Calculated properties

We ran r²SCAN+rVV10 with HSE06 band edges on the Ag vacancy in AgGaSe4Si (space group I-4) and found that its E(0/-) - E_VBM is 0.14 eV and its E_CBM - E(0/-) is 2.50 eV. When Al on Sn's site in BaAg2SnSe4 (space group I222) is calculated with r²SCAN+rVV10 with HSE06 band edges (remark: Its formation energy is below zero at every Fermi level, so either the crystal takes up this defect in bulk, or a competing phase that would limit it isn't listed), the E(0/-) - E_VBM is 0.03 eV and the E_CBM - E(0/-) is 0.83 eV.